{"formula": "AlCo2Cu4", "sg": "P1", "xc": "PBEsol+DMFT", "computed band gap [eV]": 0.0}
{"formula": "inverse spinel NiFe2O4", "sg": "Imma", "xc": "HSE06", "computed band gap [eV]": 2.5}
{"formula": "Rb6TlMnO6", "sg": "P21", "xc": "r2SCAN+U", "computed band gap [eV]": 1.1}
{"formula": "Cs5SbO4F2", "sg": "Amm2", "xc": "HSE06", "computed band gap [eV]": 4.7}